Simulation summary

SCAN predicts that Ge$_{3}$Si (P$\bar{6}$m2, hexagonal) has a unit cell volume of 176.8 Å³ and a number of formula units Z of 2.

r2SCAN gives FeNi$_{6}$Sb (Cmmm, orthorhombic) a cell volume of 188.1 Å³, a number of formula units Z of 2 and a volume per atom of 11.76 Å³.

PBEsol gives Cd$_{2}$Zn (Fm$\bar{3}$m, cubic) a unit cell volume (Z = 4) of 250.2 Å³.

HSE06 predicts that As$_{2}$Ti$_{6}$Zn (P$\bar{6}$2m, hexagonal) has a conventional cell volume of 142.9 Å³ and a number of formula units Z of 1.

RPBE gives GeTi (F$\bar{4}$3m, cubic) a unit cell volume of 205.6 Å³ and a number of formula units Z of 4.

r2SCAN gives Na11Hg2Cd2 (C222) a cell volume V of 941.4 Å³ and a number of formula units Z of 2.

LDA predicts that InSiTi$_{6}$ (P$\bar{6}$m2, hexagonal) has a cell volume of 126.2 Å³ and a number of formula units Z of 1.

HSE06 predicts that O$_{5}$SSn (Pnma, orthorhombic) has a volume of the conventional unit cell of 368.2 Å³, a number of atoms in the cell of 28 and a volume per atom of 13.15 Å³.

HSE06 gives F$_{6}$H$_{4}$KY$_{3}$ (Fm$\bar{3}$m, cubic) a conventional cell volume of 1502 Å³ and a number of formula units Z of 8.

r2SCAN gives Fe$_{4}$Hf$_{3}$In (R$\bar{3}$m, rhombohedral) a unit cell volume (hexagonal axes) of 359.5 Å³ and a number of formula units Z of 3.

PBEsol predicts that In$_{4}$Ni$_{3}$PtSr$_{4}$ (Pm, monoclinic) has a volume of the conventional unit cell of 274.1 Å³, a number of formula units Z of 1 and a volume per atom of 22.84 Å³.

r2SCAN gives O$_{4}$OsRb$_{4}$ (C2/m, monoclinic) a cell volume (Z = 2) of 387.4 Å³.